compound  space group  theory  result
CuIn2WO4  P-1  r2SCAN  unit cell volume 1098 Å³; number of formula units Z 10
WTiIr2O8  Cmm2  LDA  unit cell volume 252.4 Å³; number of formula units Z 2
Ag2GaAlS4  Fmm2  PET-MAD-S 1.6 (machine-learned potential)  conventional cell volume 682.0 Å³; number of formula units Z 4; volume per atom 21.31 Å³
InAl2P2As  P3m1  MS2  volume of the unit cell 137.0 Å³; number of atoms in the cell 6
Hf2ZrTiN4  Pmmm  MACE-MPA-0 (machine-learned potential)  conventional cell volume 90.75 Å³; number of atoms in the cell 8
TlRh(SO4)2  C2/m  r2SCAN  unit cell volume 338.6 Å³; number of formula units Z 2
Na4Mn3H2S6  Cm  r2SCAN  unit cell volume 645.3 Å³; number of formula units Z 2; volume per atom 21.51 Å³
antifluorite dimagnesium carbide  -  WC  unit cell volume (12 atoms) 159.6 Å³